{"compound": "NbSe₃", "space_group": "#11", "method": "revTPSS", "bulk modulus B [GPa]": 28}
{"compound": "Y₃Ag₂Ga₄", "space_group": "#12", "method": "r²SCAN", "bulk modulus B [GPa]": 82}
{"compound": "WMnFeGa", "space_group": "#216", "method": "r²SCAN", "bulk modulus B [GPa]": 170}
{"compound": "Pr2Pt2In", "space_group": "P4/mbm", "method": "r²SCAN", "bulk modulus B [GPa]": 94}
{"compound": "CaMg7O8", "space_group": "Fm-3m", "method": "r²SCAN", "bulk modulus B [GPa]": 157}
{"compound": "Zr₄C₂AsSe", "space_group": "#187", "method": "PET-MAD-S 1.6 (machine-learned potential)", "bulk modulus B [GPa]": 147}
{"compound": "CoFe₃Cr₂(PO₄)₆", "space_group": "#146", "method": "r²SCAN+U", "bulk modulus B [GPa]": 157}
{"compound": "Sc₂CoZn", "space_group": "#123", "method": "r²SCAN", "bulk modulus B [GPa]": 88}
{"compound": "BaAuAl₂Ge", "space_group": "#107", "method": "PBEsol", "bulk modulus B [GPa]": 71}
{"compound": "PtSnSb", "space_group": "#10", "method": "r²SCAN", "bulk modulus B [GPa]": 102}
{"compound": "Ba2Cu2O3", "space_group": "C2/m", "method": "r²SCAN", "bulk modulus B [GPa]": 52}
{"compound": "Na₃Ag₃Sb₂", "space_group": "#166", "method": "PET-OMat-S (machine-learned potential)", "bulk modulus B [GPa]": 27}
{"compound": "Y₅Ga₂Al", "space_group": "#140", "method": "r²SCAN", "bulk modulus B [GPa]": 61}
{"compound": "Hg2MgZnSe4", "space_group": "Aem2", "method": "PET-MAD-S 1.6 (machine-learned potential)", "bulk modulus B [GPa]": 50}
{"compound": "Y₂Rh₁₂P₇", "space_group": "#147", "method": "r²SCAN", "bulk modulus B [GPa]": 213}
{"compound": "FeGa₂Ti₆O₆", "space_group": "#12", "method": "r²SCAN", "bulk modulus B [GPa]": 168}
{"compound": "Hf2Ni4GaAl", "space_group": "P-3m1", "method": "r²SCAN", "bulk modulus B [GPa]": 171}
{"compound": "Mg₅S₄Te", "space_group": "#82", "method": "SevenNet-0 (machine-learned potential)", "bulk modulus B [GPa]": 47}
{"compound": "BaRu₂AsP", "space_group": "#107", "method": "HSE06", "bulk modulus B [GPa]": 91}
{"compound": "delta-CsPbI₃", "space_group": "#62", "experiment": "bulk modulus = 27.7 GPa (orthorhombic Pnma, 298 K, synchrotron XRD)", "method": "r²SCAN+rVV10", "bulk modulus B [GPa]": 16}
{"compound": "BeHfTe", "space_group": "#164", "method": "r²SCAN", "bulk modulus B [GPa]": 46}
{"compound": "Au3Bi", "space_group": "Pmmn", "method": "MACE-MPA-0 (machine-learned potential)", "bulk modulus B [GPa]": 89}
{"compound": "La₂Be₂GeSi", "space_group": "#187", "method": "r²SCAN", "bulk modulus B [GPa]": 82}
{"compound": "Er3Ag2Ga9", "space_group": "Immm", "method": "r²SCAN", "bulk modulus B [GPa]": 86}
{"compound": "CaNi₃In₂", "space_group": "#191", "method": "PBEsol", "bulk modulus B [GPa]": 101}
{"compound": "NbHf₂SiC₄", "space_group": "#156", "method": "PBEsol", "bulk modulus B [GPa]": 174}
{"compound": "Rh₂NbGe", "space_group": "#139", "method": "r²SCAN", "bulk modulus B [GPa]": 233}
{"compound": "GaN", "experiment": "bulk modulus = 210 GPa (wurtzite, 300 K, adiabatic, from the measured elastic constants)", "method": "optB88-vdW", "bulk modulus B [GPa]": 174}
{"compound": "elpasolite K₂LiAlF₆", "method": "r²SCAN", "bulk modulus B [GPa]": 58}
{"compound": "C₉H₁₃ClN₂O₂", "space_group": "#2", "method": "r²SCAN+rVV10", "bulk modulus B [GPa]": 12}
{"compound": "RbNaO", "space_group": "#129", "method": "r²SCAN+rVV10", "bulk modulus B [GPa]": 43}
{"compound": "Cs₂PdH₆", "space_group": "#225", "method": "HSE06", "bulk modulus B [GPa]": 12}